First-principles data

| compound | symmetry | case | method | result |
|---|---|---|---|---|
| NaNi(CO3)(SO4) | P21 | - | r2SCAN+U | net magnetic moment μ 0.00 Bohr magnetons per atom |
| Ag2SiTe3 | Cc | Te vacancy, site 4a at 0.39 0.42 0.11 | DD-RSH-CAM | acceptor ionization energy (-/0) 1.09 eV; transition level ε(-/0) measured down from the CBM 0.17 eV |
| La3YSc4O12 | Pm, no. 6 | - | DD-RSH-CAM with spin-orbit coupling | offset of the lowest direct gap above the band gap calculated with DD-RSH-CAM 0.00 eV |
| Sr4GeSi | R-3m, no. 166 | - | r²SCAN | E_form -0.55 eV per atom |